{"formula": "TbNi2Si2", "sg": "P4/nmm", "xc": "r2SCAN", "cell volume (10 atoms) [Å³]": 146.9, "volume per atom [Å³]": 14.69}